ordered In$_{0.875}$Al$_{0.125}$As (R3m)
functional: r2SCAN+rVV10
cell volume per atom: 27.4 Å³ per atom

Rh$_{2}$Zn$_{3}$Ga$_{2}$ (C2/m)
functional: r2SCAN meta-GGA
calculated band-gap energy: 0.00 eV

Rb2PbPuO6 (R-3m)
functional: r2SCAN shifted to the HSE06 gap
calculated onset–gap separation (E$_{onset}$ − E$_{gap}$): 0.18 eV
direct optical absorption onset E$_{onset}$ at 10 μm⁻¹: 1.30 eV
direct absorption coefficient at 589 nm: 5.7 per μm
ideal solar cell efficiency for a 0.5 μm thick absorber with direct absorption only: 22.9 %

crystalline Mo$_{3}$Ni deposited on a-ZrO$_{2}$, interfacial oxygen 2 nm⁻²
functional: r2SCAN with HSE06 band edges
remark: a learned potential made the glass; doubtful
p-type barrier height: 3.828 eV

Ca4ZrTi3Ge4O20 (P-1)
functional: r2SCAN meta-GGA
electron effective mass m*: 1.90 m_e

CaSb$_{2}$F$_{12}$ (P$\bar{1}$)
functional: r2SCAN+rVV10
mean Ca on-site force constant: 144 N/m
mean Sb on-site force constant: 814 N/m
mean F on-site force constant: 165 N/m

ordered AlTa$_{0.5}$Nb$_{0.5}$S$_{4}$ (Immm)
functional: r2SCAN meta-GGA
density of states within about 0.4 eV of the Fermi energy: 0.154 states/eV per atom

TiTaTe4 (C2/m)
functional: r2SCAN+rVV10
per-atom electron population of the occupied Te(5p) states: 4.3
Te 5p-band center vs. E$_{F}$ (occupied states): -3.18 eV

La4N2Se3 (C2/m)
functional: r2SCAN+rVV10
ΔE$_{f}$: -2.14 eV per atom

rhombohedral lanthanum aluminum oxide, defect pair of a N-for-O substitution and a Si-for-Al substitution
functional: r2SCAN meta-GGA
energy of the lowest-lying structure found with net charge 0 and pair distance 4.14 Å, referenced to the closest pair: 0.37 eV
energy of the lowest-lying structure found with net charge 0 and pair distance 4.34 Å, referenced to the closest pair: 0.35 eV
energy of the lowest-lying structure found with net charge 0 and pair distance 4.35 Å, referenced to the closest pair: 0.35 eV

Mn$_{2}$HgGa (P4/mmm)
functional: r2SCAN meta-GGA
maximum magnetic moment on an individual atom: 3.79 Bohr magnetons
magnetisation μ$_{0M}$: 0.00 T
spin polarization ratio at the Fermi energy (absolute value): 0.00 %
energy change from FM to the most stable non-FM ordering: -65 meV per magnetic atom

Sr4SbPBr2 (P21/m)
functional: AM05
calculated band-gap energy: 1.23 eV

La$_{2}$NiPt (Amm2)
functional: r2SCAN meta-GGA
per-atom electron population of the occupied Pt(5d) states: 8.9
Pt 5d-band center vs. E$_{F}$ (occupied states): -3.62 eV

Cu$_{5}$Ga (P$\bar{6}$2m)
functional: r2SCAN meta-GGA
bulk modulus: 155 GPa

NaNiH3 (Pm-3m), at 600 K
functional: r2SCAN meta-GGA
median phonon mean free path for heat conduction: 12 nm
median group velocity of heat-carrying phonons: 3.3 km s⁻¹
thermal-conductivity-weighted median phonon lifetime: 3.7 ps

ZnPo (zinc polonide) (P6$_{3}$mc)
functional: PET-MAD-S 1.6 (machine-learned potential)
wavenumber of the lowest-lying optical phonon at the Brillouin zone centre (negative if imaginary): 34.78 cm^-1

RbMgCl3 (P63/mmc), (11-20) surface
functional: r2SCAN+rVV10
surface formation energy: 0.35 J m-2

Co(0001)/X1 oxyorthosilicate-structured La$_{2}$SiO$_{5}$(100)
functional: r2SCAN+rVV10 with HSE06 band edges
n-type barrier height: 2.57 eV

ordered Sb$_{2}$Se$_{1.5}$S$_{1.5}$ (P2$_{1}$/m), conduction electrons
functional: r2SCAN with spin–orbit coupling
remark: The undoped crystal's own electrons and holes change the coefficient by 10 μV/K or more up to 10¹⁸ per cm³ at 900 K, and the second set's often at heavier doping and lower temperature too. Those values hang on the gap, and on giving electrons and holes the same relaxation time. r2SCAN usually makes a gap too narrow. HSE06 gives these bands a gap of 1.47 eV
thermopower at 900 K for a doping level of 1e+18 cm⁻³: -595 uV/K
thermopower at 900 K for a doping level of 1e+19 cm⁻³: -410 uV/K
thermopower at 900 K for a doping level of 1e+20 cm⁻³: -217 uV/K
thermopower at 900 K for a doping level of 1e+21 cm⁻³: -72 uV/K

Pd$_{6}$InBi (P4/mmm)
functional: r2SCAN meta-GGA
NN Pd–In separation: 2.83 Å
Pd–Pd nearest-neighbor distance: 2.83 Å
NN Pd–Bi separation: 2.86 Å

KTl$_{2}$VSe$_{4}$ (I$\bar{4}$2m)
functional: r2SCAN+rVV10
centroid of the occupied V 3d PDOS (E$_{VBM}$ = 0): -1.70 eV
per-atom electron population of the occupied Se(4p) states: 4.5
centroid of the occupied Se 4p PDOS (E$_{VBM}$ = 0): -1.65 eV

Sc$_{3}$Pt$_{2}$Al (Immm), -3% biaxial strain in the (001) plane, other dimensions held
functional: HSE06 hybrid DFT
wavenumber of the lowest-lying optical phonon at the Brillouin zone centre (negative if imaginary): 58.78 cm^-1

ordered Cd$_{0.5}$Zn$_{0.5}$CoF$_{4}$ (Cmmm)
functional: r2SCAN+U
mean atomic spin moment of cobalt including its induced spin density: 3 Bohr magnetons

Ir3Si5 (P21/c)
functional: r2SCAN meta-GGA
pressure coefficient of the band gap dE_g/dP: 15.1 meV/GPa
calculated dE_g/d ln V: -3.06 eV
calculated derivative of the smallest direct gap with respect to ln V: -3.01 eV
K: 202 GPa